CsSc16Hf12B6S24 in P2/m by r²SCAN+rVV10 → total spin moment per formula unit 0.00 μB
Ca2BeSi2O7 in P-421m by revTPSS → total spin moment per formula unit 0.00 μB
L12 TiIr3 by DFT (PBEsol) → total spin moment per formula unit 0.00 μB
TlSbF6 (thallium hexafluoroantimonate) in R-3 by DFT (r2SCAN) → total spin moment per formula unit 0.00 μB
PtSi3P2 in P1 by DFT (r2SCAN) → total spin moment per formula unit 0.00 μB
MnNi6Ga in P-6m2 by r²SCAN+SOC (remark: another spin order may be lower) → total spin moment per formula unit 6.64 μB
Hf6Ag2Hg4N3 in C2/m by DFT (r2SCAN) → total spin moment per formula unit 0.00 μB
monoclinic chromium(III) chloride by BEEF-vdW → total spin moment per formula unit 3.0 μB